{"formula": "Al1 Er1 Pd1", "sg": "Pnma", "xc": "r2SCAN", "plasma frequency [eV]": 3.7, "Fermi-surface rms of the electron group velocity [×10⁶ m/s]": 0.51, "density of states at the Fermi level for both spins [per eV per atom]": 0.39, "electron–phonon coupling constant λ": 0.33, "transport electron-phonon coupling constant": 0.33, "phonon energy at which the cumulative transport electron-phonon coupling reaches half its total [meV]": 12}